Simulation summary

With r²SCAN+rVV10 with HSE06 band edges, we obtain for monolayer SrFI stacked on monolayer WTeS a conduction band step from the bottom layer to the top layer of 2.58 eV. With r²SCAN+rVV10 with HSE06 band edges, we obtain for monolayer MoTeSe stacked on monolayer GaTe a conduction band step from the bottom layer to the top layer of -0.574 eV. With r²SCAN+rVV10 with HSE06 band edges, we obtain for monolayer CdBr2 stacked on monolayer CdI2 a conduction band step from the bottom layer to the top layer of -0.0274 eV. With r²SCAN+rVV10 with HSE06 band edges, we obtain for monolayer MgAl2Se4 stacked on monolayer MoTeS a conduction band step from the bottom layer to the top layer of 1.433 eV. Calculations on monolayer CdBr2 stacked on monolayer MoSi2N4 with r²SCAN+rVV10 with HSE06 band edges yield a conduction band step from the bottom layer to the top layer of 0.0191 eV. With r²SCAN+rVV10 with HSE06 band edges, we obtain for monolayer CaI2 stacked on monolayer SnS2 a conduction band step from the bottom layer to the top layer of 2.50 eV. With r²SCAN+rVV10 with HSE06 band edges, we obtain for monolayer HfNI stacked on monolayer WS2 a conduction band step from the bottom layer to the top layer of -0.0675 eV. Calculations on monolayer MoxW1−xSe2 (x = 0.75) stacked on monolayer SnSe2 with r²SCAN+rVV10 with HSE06 band edges yield a conduction band step from the bottom layer to the top layer of 1.29 eV. With r²SCAN+rVV10 with HSE06 band edges, we obtain for ZrSSe on PtTe2 (remark: unreliable, as it has next to no gap) a conduction band step from the bottom layer to the top layer of -0.673 eV. Calculations on GaS on ZrNCl with r²SCAN+rVV10 with HSE06 band edges yield a conduction band step from the bottom layer to the top layer of 1.021 eV. With r²SCAN+rVV10 with HSE06 band edges, we obtain for monolayer phosphorene stacked on monolayer ZrNCl a conduction band step from the bottom layer to the top layer of 0.685 eV. Calculations on monolayer In2Se3-tet stacked on monolayer TeO2 with r²SCAN+rVV10 with HSE06 band edges yield a conduction band step from the bottom layer to the top layer of -1.038 eV. With r²SCAN+rVV10 with HSE06 band edges, we obtain for CH on PtSe2 a conduction band step from the bottom layer to the top layer of 3.00 eV. Calculations on monolayer ZrS2 stacked on monolayer WSe2 with r²SCAN+rVV10 with HSE06 band edges yield a conduction band step from the bottom layer to the top layer of -1.42 eV.